Ca(AsF3)(AsF6)2 [P212121]
functional: r2SCAN shifted to the HSE06 gap
static index of refraction (electronic only): 1.42
optical dielectric constant: 2.02
refractive index at a wavelength of 589 nm: 1.43
long-wavelength Δn: 0.010
birefringence (λ = 589 nm): 0.010
Abbe number (ν_d): 74

amorphous Al2SiO5, chromium-for-silicon substitution
functional: HSE06
remark: this method missed its lab check; a learned potential made the glass; HSE06 spreads holes too much in silica; only 3 of 6 sites gave a value
standard deviation over sites of the vertical charge transition level above the VBM, charge +2 to +1: 0.42 eV